DFT results

When Cs2Nb4O11 [Imma, #74] is calculated with r2SCAN shifted to the HSE06 gap, the refractive index at 589 nm for light polarized along a is 2.16, the refractive index n_b at 589 nm is 2.04 and the refractive index for 589 nm light polarised parallel to the c-axis is 2.10. We ran r2SCAN+rVV10 shifted to the HSE06 gap on C10H22Cl4N2Pt [P21/c, #14] and found that its direct absorption onset at α = 1 μm⁻¹ is 3.99 eV, its calculated absorption onset energy minus bandgap is 0.07 eV, its direct absorption onset at α = 10 μm⁻¹ is 5.66 eV, its direct absorption coefficient at 589 nm is 0.00 per μm and its ideal PCE at 0.5 μm absorber thickness (direct transitions only) is 0.0 %. When Ni4Sb3Te5 [R3, #146] is calculated with r2SCAN+rVV10 (remark: with most of the surface rearranged), the elongation of the equilibrium morphology is 1, the ECS flatness is 1.06, the percentage of total facet area from the dominant form in the equilibrium morphology is 45 %, the ⟨γ⟩_Wulff is 0.667 J/m², the nanoparticle formation energy (size 5 nm) is -0.096 eV atom⁻¹ and the particle sphericity from the Wulff construction is 0.94. We ran r2SCAN+rVV10 on Y5AsTe5 [C2/m, #12] and found that its EFG V_zz (As) is 4.93 ×10²¹ V/m², its EFG asymmetry (As) is 0.20, its magnitude of the As quadrupole coupling constant is 37.1 MHz and its highest ν_NQR(As) is 18.7 MHz.